Simulation summary

At the DFT (r2SCAN) level, BaRhSiH (P4/nmm) (spin-orbit: if heavy) shows a phonon-limited resistivity at 300 K along the best direction of 52.88 μΩ cm, a ratio of the highest to the lowest resistivity by direction of 1.32, a phonon-limited resistivity at 77 K by Ziman's formula in r2SCAN, with any correction for spin-orbit coupling of 7.89 μΩ cm, a rise of the phonon-limited resistivity with temperature at 300 K in r2SCAN, with any correction for spin-orbit coupling of 0.395 % per K, a Drude lifetime of the electrons at 300 K in r2SCAN, with any correction for spin-orbit coupling of 22.4 fs and a plasma energy in r2SCAN, with any correction for spin-orbit coupling of 1.95 eV.
At the DFT (PBEsol) level, MnAu (P4/mmm) shows a phonon-limited resistivity at 300 K along the best direction of 18.68 μΩ cm, a size of the mean spin polarisation of a current that phonons alone scatter of 0.00 % and a largest spin polarisation along any direction of a current that phonons alone scatter of 0.00 %.